Computed values

We ran derived from r²SCAN and from diffusion Monte Carlo on cohesion (with LDA's fixed nodes) on monoclinic Be23Si5N22 (Pm, no. 6) and found that its E_coh/V (DMC) is 0.728 eV/Å³.